At the r2SCAN+U level, Cs1 Ir1 O6 Pu1 (space group C2/m) shows a plasma frequency of 1.84 eV, a rms Fermi velocity of 4.24 ×10⁵ m/s, a resistivity times mean free path of 63.4 ×10⁻¹⁶ Ω m², a lowest plasma frequency of 0.93 eV, a highest plasma frequency of 2.74 eV and a resistivity times mean free path along best axis of 28.3 ×10⁻¹⁶ Ω m².
At the DFT (r2SCAN) level, the neutral Nb vacancy (V<sub>Nb</sub>) in Mo5 Nb1 W4 (space group P4/mmm) (periodic cell with 40 atoms) shows a density of states within about 0.4 eV of the Fermi level of 0.588 states/eV per atom.
At the r2SCAN with HSE06 band edges level, the Sc<sub>3</sub>Si<sub>5</sub>/Ge(111) metal-semiconductor junction shows an electron barrier of 0.251 eV and a hole barrier of 0.402 eV.
According to HSE06 + spin-orbit coupling, Au3 Rb2 Tl1 (space group Pmma) has a undoped Seebeck coefficient with scattering by density of states (300 K) of 0 μV/K, a undoped Seebeck coefficient with scattering by density of states (600 K) of -3 μV/K and a undoped Seebeck coefficient with scattering by density of states (900 K) of -6 μV/K.